Simulation summary

NbW4Mo5 in P4/mmm by HSE06 => volume of the unit cell 157.7 Å³, number of atoms in the cell 10
NH<sub>4</sub>NiF<sub>3</sub> in I4/mcm, tetragonal by r2SCAN => volume of the unit cell 266.0 Å³, number of atoms in the cell 36, volume per atom 7.390 Å³
CsTi3PbBi3 in R-3m by r2SCAN+rVV10 => unit cell volume (hexagonal axes, Z = 6) 1357 Å³
K<sub>2</sub>BaTa<sub>2</sub>O<sub>7</sub> in I4mm, tetragonal by r2SCAN => volume of the unit cell (24 atoms) 345.6 Å³
Na3Tl in Pm-3n by r2SCAN => cell volume V (8 atoms) 236.8 Å³, volume per atom 29.60 Å³
NbO-type WN by HSE06 => conventional cell volume 68.13 Å³, number of formula units Z 3, volume per atom 11.35 Å³
Cd4SSeTe2 in I-42m by vdW-DF3-opt2 => cell volume (16 atoms) 497.2 Å³, volume per atom 31.08 Å³
Ca<sub>2</sub>PtP<sub>2</sub> in C2/m, monoclinic by r2SCAN => volume of the unit cell 422.0 Å³, number of formula units Z 4
InAl<sub>2</sub>P<sub>2</sub>As in I-4m2, tetragonal by revTPSS => unit cell volume (12 atoms) 276.2 Å³, volume per atom 23.01 Å³
K<sub>2</sub>O<sub>2</sub> in P-62m, hexagonal by r2SCAN => unit cell volume 214.8 Å³, number of atoms in the cell 12
ordered Ta<sub>0.25</sub>Nb<sub>0.75</sub>P<sub>2</sub> in P1, triclinic by r2SCAN => unit cell volume (12 atoms) 192.2 Å³
zinc-blende AlP in F-43m by MACE-MPA-0+D3(BJ) (machine-learned potential) => volume of the conventional unit cell 161.0 Å³, number of formula units Z 4
SiGeBi2Se6 in P31m by optB88-vdW => unit-cell volume 288.6 Å³, number of atoms in the cell 10, volume per atom 28.86 Å³
Pt<sub>7</sub>Pd in Fm-3m, cubic by EAM (force field) => unit cell volume 479.5 Å³, number of formula units Z 4, volume per atom 14.98 Å³
face-centered cubic Pt by LDA => volume of the unit cell (4 atoms) 58.95 Å³
NH<sub>4</sub>VO<sub>3</sub> in Pbcm, orthorhombic by r2SCAN+rVV10 => cell volume 322.9 Å³, number of formula units Z 4, volume per atom 8.970 Å³